r2SCAN run on Ru6ZnAl5 (space group Immm) finished: absorption of a small sphere in water (400 to 700 nm) = 28 μm²/μm³, absorption of a small sphere in water (700 to 1350 nm) = 1.8 μm²/μm³
r2SCAN run on PuZnAsO (space group R3̄m) finished: magnetisation = 0.79 T, spin polarisation at Fermi level = 100 %